First-principles data

| Compound | Space group | Method | Result |
|---|---|---|---|
| RhPd4Pt4 | Cm, no. 8 | r2SCAN+SOC | cell volume (Z = 2) 268.6 Å³ |
| Pt8In2Te | P4/mmm, no. 123 | MACE-MPA-0 (machine-learned potential) | volume of the conventional unit cell (Z = 1) 192.6 Å³ |
| C12H12Cl2N2Pt | C2/c | r2SCAN+rVV10 | volume of the unit cell 1196 Å³; number of formula units Z 4; volume per atom 10.31 Å³ |
| Ga4AsP3 | Amm2, no. 38 | PBEsol | cell volume V (16 atoms) 350.0 Å³ |
| W19MoSi4 | Pmmm | r²SCAN | conventional cell volume 367.9 Å³; number of formula units Z 1 |
| In3Al2P4Sb | R3m, no. 160 | PET-MAD-S 1.6 (machine-learned potential) | volume of the conventional unit cell (hexagonal axes) 753.4 Å³; number of atoms in the cell 30 |
| MgZrN2 | I41/amd, no. 141 | r²SCAN | unit cell volume 182.7 Å³; number of atoms in the cell 16 |
| KAg2PCl6 | R3, no. 146 | PBEsol | volume of the unit cell (hexagonal axes, Z = 3) 809.4 Å³ |
| CdHg5Se6 | P31m, no. 157 | PET-OMAD-S+D3(BJ) (machine-learned potential) | unit-cell volume 333.1 Å³; number of atoms in the cell 12; volume per atom 27.76 Å³ |
| S2As2O9 | P21/c | HSE06+D3(BJ) | cell volume V 714.9 Å³; number of atoms in the cell 52 |
| AlIn2GaAs4 | P-42m, no. 111 | LDA | unit cell volume (8 atoms) 197.1 Å³; volume per atom 24.64 Å³ |
| BaAgTeF | P4/nmm, no. 129 | PET-OMAD-S (machine-learned potential) | volume of the conventional unit cell (Z = 2) 192.3 Å³ |
| Pb2Si7Ge | Cm, no. 8 | PBEsol | volume of the unit cell 468.9 Å³; number of atoms in the cell 20 |
| BaAuSi | P63/mmc, no. 194 | HSE06 | conventional cell volume (Z = 2) 163.8 Å³ |
| Sn2GeTe2Se2 | C2/m, no. 12 | HISS+SOC | unit cell volume (14 atoms) 389.0 Å³; volume per atom 27.79 Å³ |
| BaSrNbO4 | I4mm, no. 107 | PBE | unit cell volume (14 atoms) 220.2 Å³ |